First-principles data

Calculations on zinc germanium nitride (ZnGeN₂) in P2₁/c, #14 with DFT (r2SCAN) yield a phonon entropy Sph(50 K) of 3.6 J/(mol K), a phonon entropy Sph(100 K) of 16.8 J/(mol K), a phonon entropy Sph(200 K) of 45.2 J/(mol K), a phonon entropy Sph(298 K) of 70.4 J/(mol K), a phonon entropy Sph(600 K) of 127.6 J/(mol K) and a phonon entropy Sph(1000 K) of 175.2 J/(mol K).
Calculations on Ba₃CaFe₂O₉ (barium calcium iron oxide) in P6₃/mmc, #194 with r²SCAN+U yield a phonon entropy Sph(50 K) of 30 J/(mol K), a phonon entropy Sph(100 K) of 99 J/(mol K), a phonon entropy Sph(200 K) of 234 J/(mol K), a phonon entropy Sph(298 K) of 344 J/(mol K), a phonon entropy Sph(600 K) of 574 J/(mol K) and a phonon entropy Sph(1000 K) of 758 J/(mol K).
Calculations on the Sc-Co compound ScCo in Pm-3m, #221 with DFT (r2SCAN) yield a phonon entropy Sph(50 K) of 2.8 J/(mol K), a phonon entropy Sph(100 K) of 15.0 J/(mol K), a phonon entropy Sph(200 K) of 39.8 J/(mol K), a phonon entropy Sph(298 K) of 57.6 J/(mol K), a phonon entropy Sph(600 K) of 91.0 J/(mol K) and a phonon entropy Sph(1000 K) of 116.2 J/(mol K).
With DFT (r2SCAN), we obtain for ZnCrN₂ (zinc chromium nitride) in Pna2₁, #33 a phonon entropy Sph(50 K) of 4.0 J/(mol K), a phonon entropy Sph(100 K) of 17.6 J/(mol K), a phonon entropy Sph(200 K) of 47.2 J/(mol K), a phonon entropy Sph(298 K) of 74.0 J/(mol K), a phonon entropy Sph(600 K) of 133.2 J/(mol K) and a phonon entropy Sph(1000 K) of 181.6 J/(mol K).
Calculations on Ba3AlO4 in Pnma with DFT (r2SCAN) yield a phonon entropy Sph(50 K) of 28.8 J/(mol K), a phonon entropy Sph(100 K) of 83.2 J/(mol K), a phonon entropy Sph(200 K) of 168.8 J/(mol K), a phonon entropy Sph(298 K) of 231.2 J/(mol K), a phonon entropy Sph(600 K) of 356.8 J/(mol K) and a phonon entropy Sph(1000 K) of 455.2 J/(mol K).
With r²SCAN+rVV10, we obtain for K₆CoSe₄ (potassium cobalt selenide) in P6₃mc, #186 a phonon entropy Sph(50 K) of 68 J/(mol K), a phonon entropy Sph(100 K) of 187 J/(mol K), a phonon entropy Sph(200 K) of 353 J/(mol K), a phonon entropy Sph(298 K) of 458 J/(mol K), a phonon entropy Sph(600 K) of 647 J/(mol K) and a phonon entropy Sph(1000 K) of 786 J/(mol K).
Calculations on GaBiSeO₆ in P-31c, #163 with DFT (r2SCAN) yield a phonon entropy Sph(50 K) of 15.3 J/(mol K), a phonon entropy Sph(100 K) of 46.8 J/(mol K), a phonon entropy Sph(200 K) of 113.4 J/(mol K), a phonon entropy Sph(298 K) of 172.8 J/(mol K), a phonon entropy Sph(600 K) of 305.1 J/(mol K) and a phonon entropy Sph(1000 K) of 414.0 J/(mol K).
With DFT (r2SCAN), we obtain for orthorhombic silver aluminum oxide (AgAlO2) a phonon entropy Sph(50 K) of 13.6 J/(mol K), a phonon entropy Sph(100 K) of 33.6 J/(mol K), a phonon entropy Sph(200 K) of 67.6 J/(mol K), a phonon entropy Sph(298 K) of 94.4 J/(mol K), a phonon entropy Sph(600 K) of 153.2 J/(mol K) and a phonon entropy Sph(1000 K) of 201.2 J/(mol K).
Calculations on FeGeOS in Pca2₁, #29 with DFT (r2SCAN) yield a phonon entropy Sph(50 K) of 14.4 J/(mol K), a phonon entropy Sph(100 K) of 40.0 J/(mol K), a phonon entropy Sph(200 K) of 84.8 J/(mol K), a phonon entropy Sph(298 K) of 118.0 J/(mol K), a phonon entropy Sph(600 K) of 183.2 J/(mol K) and a phonon entropy Sph(1000 K) of 232.8 J/(mol K).
Calculations on Ca₂InRhO₆ (calcium indium rhodium oxide) in P2₁/c, #14 with DFT (r2SCAN) yield a phonon entropy Sph(50 K) of 10 J/(mol K), a phonon entropy Sph(100 K) of 46 J/(mol K), a phonon entropy Sph(200 K) of 131 J/(mol K), a phonon entropy Sph(298 K) of 204 J/(mol K), a phonon entropy Sph(600 K) of 358 J/(mol K) and a phonon entropy Sph(1000 K) of 480 J/(mol K).
In the lab, GeS2 (orthorhombic, Fdd2) shows a standard entropy of 87.4 J/(mol K) (298 K). Calculations on GeS2 in P42/nmc with r²SCAN+rVV10 yield a phonon entropy Sph(50 K) of 8.4 J/(mol K), a phonon entropy Sph(100 K) of 25.2 J/(mol K), a phonon entropy Sph(200 K) of 57.3 J/(mol K), a phonon entropy Sph(298 K) of 81.9 J/(mol K), a phonon entropy Sph(600 K) of 130.5 J/(mol K) and a phonon entropy Sph(1000 K) of 167.7 J/(mol K).
With DFT (r2SCAN), we obtain for wolframite-type gallium tantalate (GaTaO4) a phonon entropy Sph(50 K) of 5.4 J/(mol K), a phonon entropy Sph(100 K) of 22.2 J/(mol K), a phonon entropy Sph(200 K) of 65.4 J/(mol K), a phonon entropy Sph(298 K) of 104.4 J/(mol K), a phonon entropy Sph(600 K) of 192.6 J/(mol K) and a phonon entropy Sph(1000 K) of 264.6 J/(mol K).
With DFT (r2SCAN), we obtain for Bi₂TmO₄I in P4/mmm, #123 a phonon entropy Sph(50 K) of 32.0 J/(mol K), a phonon entropy Sph(100 K) of 85.6 J/(mol K), a phonon entropy Sph(200 K) of 172.0 J/(mol K), a phonon entropy Sph(298 K) of 236.0 J/(mol K), a phonon entropy Sph(600 K) of 364.0 J/(mol K) and a phonon entropy Sph(1000 K) of 463.2 J/(mol K).
With r²SCAN+rVV10, we obtain for Cs₂LiScCl₆ (cesium lithium scandium chloride) in R-3m, #166 a phonon entropy Sph(50 K) of 61 J/(mol K), a phonon entropy Sph(100 K) of 155 J/(mol K), a phonon entropy Sph(200 K) of 293 J/(mol K), a phonon entropy Sph(298 K) of 385 J/(mol K), a phonon entropy Sph(600 K) of 554 J/(mol K) and a phonon entropy Sph(1000 K) of 680 J/(mol K).
With DFT (r2SCAN), we obtain for La3Ga5HfO14 in P321 a phonon entropy Sph(50 K) of 44 J/(mol K), a phonon entropy Sph(100 K) of 143 J/(mol K), a phonon entropy Sph(200 K) of 338 J/(mol K), a phonon entropy Sph(298 K) of 499 J/(mol K), a phonon entropy Sph(600 K) of 846 J/(mol K) and a phonon entropy Sph(1000 K) of 1127 J/(mol K).
With r²SCAN+U, we obtain for BaMo₃B₄O₁₂ in C2, #5 a phonon entropy Sph(50 K) of 20 J/(mol K), a phonon entropy Sph(100 K) of 78 J/(mol K), a phonon entropy Sph(200 K) of 208 J/(mol K), a phonon entropy Sph(298 K) of 322 J/(mol K), a phonon entropy Sph(600 K) of 584 J/(mol K) and a phonon entropy Sph(1000 K) of 812 J/(mol K).